DFT results

crystal  symmetry  functional  volumetric mass density [g/cm3]  formation energy with respect to competing phases [meV/atom]  cohesive energy [eV atom⁻¹]  total DOS at the Fermi energy [per eV per atom]
Zr3MnC  P4/nmm  r2SCAN  6.40  164  5.92  0.73